First-principles data

When SrRhZn2 in Cmcm is calculated with DFT-r2SCAN, the E_above_hull is 8 meV/atom, the E_coh is 2.95 eV per atom, the electronic density of states at the Fermi level N(EF) is 0.47 per eV per atom, the γ_bare is 4.44 mJ/(mol K²) and the D_calc is 6.30 g/cm^3.
We ran DFT-r2SCAN on Sr2Sc2Ge2O in I4/mmm, tetragonal and found that its E_above_hull is 0.0 meV/atom, its E_coh is 4.77 eV per atom, its electronic density of states at the Fermi level N(EF) is 0.05 per eV per atom, its γ_bare is 0.77 mJ/(mol K²) and its D_calc is 4.48 g/cm^3.
We ran DFT-r2SCAN on Sr2Cu4AgAs3 in P-4m2 and found that its E_above_hull is 56 meV/atom, its E_coh is 3.60 eV per atom, its electronic density of states at the Fermi level N(EF) is 0.25 per eV per atom, its γ_bare is 6.0 mJ/(mol K²) and its D_calc is 6.75 g/cm^3.
We ran DFT-r2SCAN on SrNi2Si in P63/mmc and found that its E_above_hull is 13 meV/atom, its E_coh is 4.44 eV per atom, its electronic density of states at the Fermi level N(EF) is 0.54 per eV per atom, its γ_bare is 5.04 mJ/(mol K²) and its D_calc is 5.29 g/cm^3.
When VPd6Au2 in P-62m is calculated with DFT-r2SCAN, the E_above_hull is 13 meV/atom, the E_coh is 4.19 eV per atom, the electronic density of states at the Fermi level N(EF) is 0.47 per eV per atom, the γ_bare is 9.90 mJ/(mol K²), the D_calc is 12.93 g/cm^3 and the SOC-corrected formation energy is -0.185 eV per atom.
We ran r²SCAN+U on Sr3YbMn2O8 in Amm2, orthorhombic and found that its E_above_hull is 33 meV/atom, its electronic density of states at the Fermi level N(EF) is 0.36 per eV per atom, its γ_bare is 11.9 mJ/(mol K²), its D_calc is 6.30 g/cm^3 and its SOC-corrected formation energy is -2.817 eV per atom.
When Sc6SiTe3S2 in C2/m, monoclinic is calculated with DFT-r2SCAN, the E_above_hull is 22 meV/atom, the E_coh is 4.99 eV per atom, the electronic density of states at the Fermi level N(EF) is 0.47 per eV per atom, the γ_bare is 13.2 mJ/(mol K²), the D_calc is 4.70 g/cm^3 and the SOC-corrected formation energy is -1.518 eV per atom.
When La3Co2Si2 in Pbcm, orthorhombic is calculated with DFT-r2SCAN, the E_above_hull is 90 meV/atom, the E_coh is 4.83 eV per atom, the electronic density of states at the Fermi level N(EF) is 0.70 per eV per atom, the γ_bare is 11.48 mJ/(mol K²) and the D_calc is 6.66 g/cm^3.
We ran DFT-r2SCAN on TiNi2Pt8 in C2/m, monoclinic and found that its E_above_hull is 49 meV/atom, its E_coh is 5.78 eV per atom, its electronic density of states at the Fermi level N(EF) is 0.90 per eV per atom, its γ_bare is 23.3 mJ/(mol K²), its D_calc is 17.95 g/cm^3 and its SOC-corrected formation energy is -0.360 eV per atom.
We ran DFT-r2SCAN on La3PtSi2 in Pnma, orthorhombic and found that its E_above_hull is 21 meV/atom, its E_coh is 5.42 eV per atom, its electronic density of states at the Fermi level N(EF) is 0.46 per eV per atom, its γ_bare is 6.54 mJ/(mol K²), its D_calc is 6.88 g/cm^3 and its SOC-corrected formation energy is -0.947 eV per atom.
When SrLa3In4 in P4/mmm is calculated with DFT-r2SCAN, the E_above_hull is 31 meV/atom, the E_coh is 3.50 eV per atom, the electronic density of states at the Fermi level N(EF) is 0.63 per eV per atom, the γ_bare is 11.84 mJ/(mol K²) and the D_calc is 6.35 g/cm^3.
We ran DFT-r2SCAN on Mg2Rh2Ge3 in C2/m, monoclinic and found that its E_above_hull is 59 meV/atom, its E_coh is 4.17 eV per atom, its electronic density of states at the Fermi level N(EF) is 0.30 per eV per atom, its γ_bare is 4.90 mJ/(mol K²) and its D_calc is 6.74 g/cm^3.
When CaMg4Ga2 in Cmmm, orthorhombic is calculated with DFT-r2SCAN, the E_above_hull is 12 meV/atom, the E_coh is 2.33 eV per atom, the electronic density of states at the Fermi level N(EF) is 0.36 per eV per atom, the γ_bare is 5.88 mJ/(mol K²) and the D_calc is 2.89 g/cm^3.
We ran r²SCAN+rVV10 on Au4GeBi5 in C2/m, monoclinic and found that its E_above_hull is 107 meV/atom, its E_coh is 3.10 eV per atom, its electronic density of states at the Fermi level N(EF) is 0.44 per eV per atom, its γ_bare is 10.4 mJ/(mol K²), its D_calc is 12.42 g/cm^3 and its SOC-corrected formation energy is 0.120 eV per atom.
When MgPd4Ga2Al in R-3m, rhombohedral is calculated with DFT-r2SCAN, the E_above_hull is 19 meV/atom, the E_coh is 4.15 eV per atom, the electronic density of states at the Fermi level N(EF) is 0.30 per eV per atom, the γ_bare is 5.68 mJ/(mol K²) and the D_calc is 8.73 g/cm^3.
When La2Fe2Ni15 in R-3m, rhombohedral is calculated with DFT-r2SCAN, the E_above_hull is 47 meV/atom, the E_coh is 4.73 eV per atom, the electronic density of states at the Fermi level N(EF) is 0.88 per eV per atom, the γ_bare is 39.3 mJ/(mol K²) and the D_calc is 8.60 g/cm^3.
We ran DFT-r2SCAN on TiV2W in P4/mmm and found that its E_above_hull is 46 meV/atom, its E_coh is 5.50 eV per atom, its electronic density of states at the Fermi level N(EF) is 0.84 per eV per atom, its γ_bare is 7.88 mJ/(mol K²), its D_calc is 9.30 g/cm^3 and its SOC-corrected formation energy is 0.003 eV per atom.
We ran r²SCAN+rVV10 on RbMgSnTe3 in P21/m and found that its E_above_hull is 81 meV/atom, its E_coh is 3.03 eV per atom, its electronic density of states at the Fermi level N(EF) is 0.34 per eV per atom, its γ_bare is 4.80 mJ/(mol K²), its D_calc is 4.64 g/cm^3 and its SOC-corrected formation energy is -0.748 eV per atom.
When Fe5Pt6Al in Cmmm, orthorhombic is calculated with DFT-r2SCAN, the E_above_hull is 6 meV/atom, the E_coh is 5.55 eV per atom, the electronic density of states at the Fermi level N(EF) is 0.53 per eV per atom, the γ_bare is 14.9 mJ/(mol K²), the D_calc is 14.62 g/cm^3 and the SOC-corrected formation energy is -0.446 eV per atom.
When Mg2Zr2Rh3 in R-3m, rhombohedral is calculated with DFT-r2SCAN, the E_above_hull is 41 meV/atom, the E_coh is 5.14 eV per atom, the electronic density of states at the Fermi level N(EF) is 0.51 per eV per atom, the γ_bare is 8.40 mJ/(mol K²) and the D_calc is 6.99 g/cm^3.
When La6FeTe2 in P-62m is calculated with r²SCAN+rVV10, the E_above_hull is 75 meV/atom, the E_coh is 4.67 eV per atom, the electronic density of states at the Fermi level N(EF) is 0.90 per eV per atom, the γ_bare is 19.08 mJ/(mol K²), the D_calc is 6.86 g/cm^3 and the SOC-corrected formation energy is -0.748 eV per atom.
We ran DFT-r2SCAN on TlNiCrS3 in P21/m, monoclinic and found that its E_above_hull is 59 meV/atom, its E_coh is 3.86 eV per atom, its electronic density of states at the Fermi level N(EF) is 0.22 per eV per atom, its γ_bare is 3.06 mJ/(mol K²), its D_calc is 5.52 g/cm^3 and its SOC-corrected formation energy is -0.652 eV per atom.
When ScTi2Ni2 in P4/mbm, tetragonal is calculated with DFT-r2SCAN, the E_above_hull is 105 meV/atom, the E_coh is 4.81 eV per atom, the electronic density of states at the Fermi level N(EF) is 0.85 per eV per atom, the γ_bare is 9.95 mJ/(mol K²) and the D_calc is 5.63 g/cm^3.
When W3Al in Cmcm, orthorhombic is calculated with DFT-r2SCAN, the E_above_hull is 78 meV/atom, the E_coh is 6.88 eV per atom, the electronic density of states at the Fermi level N(EF) is 0.25 per eV per atom, the γ_bare is 2.36 mJ/(mol K²), the D_calc is 15.45 g/cm^3 and the SOC-corrected formation energy is 0.002 eV per atom.
When V3PdPt12 in P4/mmm, tetragonal is calculated with DFT-r2SCAN, the E_above_hull is 3 meV/atom, the E_coh is 5.82 eV per atom, the electronic density of states at the Fermi level N(EF) is 1.00 per eV per atom, the γ_bare is 37.8 mJ/(mol K²), the D_calc is 18.16 g/cm^3 and the SOC-corrected formation energy is -0.410 eV per atom.
When SrCuCrSe3 in Cmcm, orthorhombic is calculated with DFT-r2SCAN, the E_above_hull is 65 meV/atom, the E_coh is 3.93 eV per atom, the electronic density of states at the Fermi level N(EF) is 0.05 per eV per atom, the γ_bare is 0.78 mJ/(mol K²) and the D_calc is 5.71 g/cm^3.
When Ba2PdAl in R3m, rhombohedral is calculated with r²SCAN+rVV10, the E_above_hull is 38 meV/atom, the E_coh is 3.60 eV per atom, the electronic density of states at the Fermi level N(EF) is 0.75 per eV per atom, the γ_bare is 7.12 mJ/(mol K²) and the D_calc is 4.44 g/cm^3.
When La3Ge2Si4 in C2/m, monoclinic is calculated with DFT-r2SCAN, the E_above_hull is 58 meV/atom, the E_coh is 4.92 eV per atom, the electronic density of states at the Fermi level N(EF) is 0.55 per eV per atom, the γ_bare is 11.52 mJ/(mol K²) and the D_calc is 5.51 g/cm^3.
When Ni2IrPt2 in R-3m, rhombohedral is calculated with DFT-r2SCAN, the E_above_hull is 104 meV/atom, the E_coh is 5.56 eV per atom, the electronic density of states at the Fermi level N(EF) is 1.29 per eV per atom, the γ_bare is 15.15 mJ/(mol K²), the D_calc is 17.19 g/cm^3 and the SOC-corrected formation energy is -0.002 eV per atom.
We ran DFT-r2SCAN on Sc2CrAgC in P4/mmm, tetragonal and found that its E_above_hull is 58 meV/atom, its E_coh is 4.75 eV per atom, its electronic density of states at the Fermi level N(EF) is 0.38 per eV per atom, its γ_bare is 4.45 mJ/(mol K²) and its D_calc is 5.30 g/cm^3.
When Ca2Pd5Zn2Sb in P4/mbm, tetragonal is calculated with DFT-r2SCAN, the E_above_hull is 65 meV/atom, the E_coh is 3.71 eV per atom, the electronic density of states at the Fermi level N(EF) is 0.23 per eV per atom, the γ_bare is 5.5 mJ/(mol K²), the D_calc is 8.01 g/cm^3 and the SOC-corrected formation energy is -0.687 eV per atom.
When Sc11Al2Ge8 in I4/mmm, tetragonal is calculated with DFT-r2SCAN, the E_above_hull is 0.0 meV/atom, the E_coh is 4.81 eV per atom, the electronic density of states at the Fermi level N(EF) is 0.59 per eV per atom, the γ_bare is 29.0 mJ/(mol K²) and the D_calc is 4.62 g/cm^3.